RbTlGa₂Cl₈ (R-3, rhombohedral) was studied in r2SCAN+rVV10 shifted to the HSE06 gap, where its n_∞ equals 1.73, its electronic contribution to the dielectric constant equals 2.98, its index of refraction at 589 nm equals 1.75, its birefringence Δn at long wavelengths equals 0.017, its optical birefringence at 589 nm equals 0.018 and its ν_d equals 39.
La4MnOS6 (P63mc) was studied in r2SCAN shifted to the HSE06 gap, where its n_∞ equals 2.46, its electronic contribution to the dielectric constant equals 6.07, its index of refraction at 589 nm equals 2.59, its birefringence Δn at long wavelengths equals 0.027, its optical birefringence at 589 nm equals 0.037 and its ν_d equals 16.
EuAl2O(BO3)2 (R32) was studied in r2SCAN shifted to the HSE06 gap, where its n_∞ equals 1.55, its electronic contribution to the dielectric constant equals 2.40, its index of refraction at 589 nm equals 1.56, its birefringence Δn at long wavelengths equals 0.041, its optical birefringence at 589 nm equals 0.044 and its ν_d equals 43.
Within r2SCAN shifted to the HSE06 gap, Tl₃As₂F₉ (P-3m1, trigonal) is found to have a n_∞ of 1.76, an electronic contribution to the dielectric constant of 3.10, an index of refraction at 589 nm of 1.80, a birefringence Δn at long wavelengths of 0.028, an optical birefringence at 589 nm of 0.037 and a ν_d of 26.
CsAgFeCl₆ (C2, monoclinic) was studied in r2SCAN+U+rVV10 shifted to the HSE06 gap, where its n_∞ equals 1.91, its electronic contribution to the dielectric constant equals 3.64, its index of refraction at 589 nm equals 2.03, its birefringence Δn at long wavelengths equals 0.290, its optical birefringence at 589 nm equals 0.653 and its direct absorption edge (α = 1 μm⁻¹) equals 1.62 eV.
Within r2SCAN shifted to the HSE06 gap, BaLaCuS₃ (Pnma, orthorhombic) is found to have a n_∞ of 2.51, an electronic contribution to the dielectric constant of 6.31, an index of refraction at 589 nm of 2.76, a birefringence Δn at long wavelengths of 0.026, an optical birefringence at 589 nm of 0.090 and a direct absorption edge (α = 1 μm⁻¹) of 2.12 eV.
WP₅O₁₅ (P2₁/m, monoclinic) was studied in r2SCAN+U+rVV10 shifted to the HSE06 gap, where its n_∞ equals 1.69, its electronic contribution to the dielectric constant equals 2.87, its index of refraction at 589 nm equals 1.73, its birefringence Δn at long wavelengths equals 0.140, its optical birefringence at 589 nm equals 0.181 and its direct absorption edge (α = 1 μm⁻¹) equals 2.88 eV.
K₃Li₂PbF₉ (P-3m1, trigonal) was studied in r2SCAN shifted to the HSE06 gap, where its n_∞ equals 1.48, its electronic contribution to the dielectric constant equals 2.19, its index of refraction at 589 nm equals 1.49, its birefringence Δn at long wavelengths equals 0.021, its optical birefringence at 589 nm equals 0.025 and its ν_d equals 49.
Sr₃BiGaO₆ (P2₁/c, monoclinic) was studied in r2SCAN shifted to the HSE06 gap, where its n_∞ equals 2.00, its electronic contribution to the dielectric constant equals 3.99, its index of refraction at 589 nm equals 2.06, its birefringence Δn at long wavelengths equals 0.018, its optical birefringence at 589 nm equals 0.024 and its ν_d equals 23.
Within r2SCAN+rVV10 shifted to the HSE06 gap, Y₂TeS₂ (P-3m1, trigonal) is found to have a n_∞ of 2.62, an electronic contribution to the dielectric constant of 6.85, an index of refraction at 589 nm of 2.82, a birefringence Δn at long wavelengths of 0.030, an optical birefringence at 589 nm of 0.051 and a direct absorption edge (α = 1 μm⁻¹) of 2.99 eV.
Within r2SCAN shifted to the HSE06 gap, MgTiF6 (R-3) is found to have a n_∞ of 1.50, an electronic contribution to the dielectric constant of 2.25, an index of refraction at 589 nm of 1.51, a birefringence Δn at long wavelengths of 0.001, an optical birefringence at 589 nm of 0.001 and a ν_d of 49.
Within r2SCAN+rVV10 shifted to the HSE06 gap, ordered GeTe₀.₈S₀.₂ (Imm2, orthorhombic) is found to have a n_∞ of 5.89, an electronic contribution to the dielectric constant of 34.7, an index of refraction at 589 nm of 4.99, a birefringence Δn at long wavelengths of 1.261, an optical birefringence at 589 nm of 2.350 and a direct absorption edge (α = 1 μm⁻¹) of 0.83 eV.
Ag₂HgSnTe₃S (Cm, monoclinic) was studied in r2SCAN+rVV10 shifted to the HSE06 gap, where its n_∞ equals 3.39, its electronic contribution to the dielectric constant equals 11.5, its index of refraction at 589 nm equals 3.17, its birefringence Δn at long wavelengths equals 0.265, its optical birefringence at 589 nm equals 0.498 and its direct absorption edge (α = 1 μm⁻¹) equals 0.58 eV.
LiSr₂MnH₆ (Fm-3m, cubic) was studied in r2SCAN shifted to the HSE06 gap, where its n_∞ equals 2.08, its electronic contribution to the dielectric constant equals 4.31, its index of refraction at 589 nm equals 2.15, its ν_d equals 21, its direct absorption edge (α = 1 μm⁻¹) equals 3.56 eV and its calculated onset energy in excess of the band gap E_g equals 0.22 eV.
Within r2SCAN+rVV10 shifted to the HSE06 gap, C₁₂H₁₄N₂O₁₀U (P-1, triclinic) is found to have a n_∞ of 1.70, an electronic contribution to the dielectric constant of 2.89, an index of refraction at 589 nm of 1.74, a birefringence Δn at long wavelengths of 0.176, an optical birefringence at 589 nm of 0.180 and a ν_d of 26.
Within r2SCAN shifted to the HSE06 gap, BaAl₂Ge₂O₈ feldspar is found to have a n_∞ of 1.62, an electronic contribution to the dielectric constant of 2.61, an index of refraction at 589 nm of 1.63, a birefringence Δn at long wavelengths of 0.022, an optical birefringence at 589 nm of 0.022 and a ν_d of 59.
K2(NO2)(NO3) (P1) was studied in r2SCAN shifted to the HSE06 gap, where its n_∞ equals 1.51, its electronic contribution to the dielectric constant equals 2.29, its index of refraction at 589 nm equals 1.53, its birefringence Δn at long wavelengths equals 0.294, its optical birefringence at 589 nm equals 0.315 and its ν_d equals 39.
Within r2SCAN+rVV10 shifted to the HSE06 gap, C₁₀H₂F₄O₂S (P-1, triclinic) is found to have a n_∞ of 1.80, an electronic contribution to the dielectric constant of 3.23, an index of refraction at 589 nm of 1.85, a birefringence Δn at long wavelengths of 0.534, an optical birefringence at 589 nm of 0.598 and a ν_d of 22.
Mg2CdO2(SO4) (P-1) was studied in r2SCAN shifted to the HSE06 gap, where its n_∞ equals 1.70, its electronic contribution to the dielectric constant equals 2.89, its index of refraction at 589 nm equals 1.72, its birefringence Δn at long wavelengths equals 0.058, its optical birefringence at 589 nm equals 0.065 and its ν_d equals 50.
Within r2SCAN+rVV10 shifted to the HSE06 gap, CsTlNpSe₃ (P2₁/m, monoclinic) is found to have a n_∞ of 2.53, an electronic contribution to the dielectric constant of 6.41, an index of refraction at 589 nm of 3.10, a birefringence Δn at long wavelengths of 0.228, an optical birefringence at 589 nm of 0.582 and a direct absorption edge (α = 1 μm⁻¹) of 1.94 eV.
Na2NpHfN4 (P2/m) was studied in r2SCAN shifted to the HSE06 gap, where its n_∞ equals 2.61, its electronic contribution to the dielectric constant equals 6.79, its index of refraction at 589 nm equals 2.85, its birefringence Δn at long wavelengths equals 0.691, its optical birefringence at 589 nm equals 0.910 and its direct absorption edge (α = 1 μm⁻¹) equals 2.56 eV.
Within r2SCAN+U shifted to the HSE06 gap, LuCo(CO₃)₂ (R-3, rhombohedral) is found to have a n_∞ of 1.87, an electronic contribution to the dielectric constant of 3.52, an index of refraction at 589 nm of 1.94, a birefringence Δn at long wavelengths of 0.212, an optical birefringence at 589 nm of 0.239 and a direct absorption edge (α = 1 μm⁻¹) of 2.64 eV.
Sr₂CrSnO₆ (P4/mmm, tetragonal) was studied in r2SCAN+U shifted to the HSE06 gap, where its n_∞ equals 2.11, its electronic contribution to the dielectric constant equals 4.47, its index of refraction at 589 nm equals 2.22, its birefringence Δn at long wavelengths equals 0.079, its optical birefringence at 589 nm equals 0.107 and its direct absorption edge (α = 1 μm⁻¹) equals 2.56 eV.
Within r2SCAN shifted to the HSE06 gap, BaSrSi (F-43m, cubic) is found to have a n_∞ of 3.19, an electronic contribution to the dielectric constant of 10.2, an index of refraction at 589 nm of 4.07, a direct absorption edge (α = 1 μm⁻¹) of 0.71 eV, a calculated onset energy in excess of the band gap E_g of 0.12 eV and a direct absorption edge (α = 10 μm⁻¹) of 1.67 eV.
NaLuAs₂O₇ (C2, monoclinic) was studied in r2SCAN shifted to the HSE06 gap, where its n_∞ equals 1.70, its electronic contribution to the dielectric constant equals 2.89, its index of refraction at 589 nm equals 1.72, its birefringence Δn at long wavelengths equals 0.022, its optical birefringence at 589 nm equals 0.021 and its ν_d equals 53.
TlFeF3 (Cmmm) was studied in r2SCAN+U shifted to the HSE06 gap, where its n_∞ equals 1.82, its electronic contribution to the dielectric constant equals 3.32, its index of refraction at 589 nm equals 1.86, its birefringence Δn at long wavelengths equals 0.014, its optical birefringence at 589 nm equals 0.015 and its ν_d equals 32.
Within r2SCAN shifted to the HSE06 gap, Ba3Al2HfO8 (P-3m1) is found to have a n_∞ of 1.86, an electronic contribution to the dielectric constant of 3.48, an index of refraction at 589 nm of 1.89, a birefringence Δn at long wavelengths of 0.039, an optical birefringence at 589 nm of 0.041 and a ν_d of 44.
KTl₂PuF₆ (C2/m, monoclinic) was studied in r2SCAN shifted to the HSE06 gap, where its n_∞ equals 1.65, its electronic contribution to the dielectric constant equals 2.72, its index of refraction at 589 nm equals 1.69, its birefringence Δn at long wavelengths equals 0.018, its optical birefringence at 589 nm equals 0.036 and its direct absorption edge (α = 1 μm⁻¹) equals 3.03 eV.
Within r2SCAN+U shifted to the HSE06 gap, Mn2FeCr3O8 (R-3m) is found to have a n_∞ of 2.16, an electronic contribution to the dielectric constant of 4.67, an index of refraction at 589 nm of 2.25, a birefringence Δn at long wavelengths of 0.030, an optical birefringence at 589 nm of 0.045 and a ν_d of 15.
Ba3Y(BO3)3 (R-3) was studied in r2SCAN shifted to the HSE06 gap, where its n_∞ equals 1.75, its electronic contribution to the dielectric constant equals 3.08, its index of refraction at 589 nm equals 1.77, its birefringence Δn at long wavelengths equals 0.008, its optical birefringence at 589 nm equals 0.008 and its ν_d equals 57.
YTa₃Se₆ (P6₃22, hexagonal) was studied in r2SCAN shifted to the HSE06 gap, where its n_∞ equals 3.46, its electronic contribution to the dielectric constant equals 12.0, its index of refraction at 589 nm equals 4.31, its birefringence Δn at long wavelengths equals 0.402, its optical birefringence at 589 nm equals 1.296 and its direct absorption edge (α = 1 μm⁻¹) equals 1.36 eV.
Sr₂CoIrO₆ (P-1, triclinic) was studied in r2SCAN+U shifted to the HSE06 gap, where its n_∞ equals 2.81, its electronic contribution to the dielectric constant equals 7.92, its index of refraction at 589 nm equals 2.11, its birefringence Δn at long wavelengths equals 0.150, its optical birefringence at 589 nm equals 0.201 and its direct absorption edge (α = 1 μm⁻¹) equals 1.45 eV.